{"compound": "orthorhombic CaN6", "space_group": "Fddd", "method": "HSE", "distance from calcium to the furthest atom in its first coordination sphere [angstrom]": 2.616}
{"compound": "CaFeOTe", "space_group": "P21/m", "system": "+1% biaxial strain in the (001) plane", "method": "r²SCAN", "distance from calcium to the furthest atom in its first coordination sphere [angstrom]": 2.337, "strain perpendicular to the (001) plane [%]": -0.283}